chalcopyrite BeSnAs2 / r²SCAN / unit cell volume (Z = 4): 356.5 Å³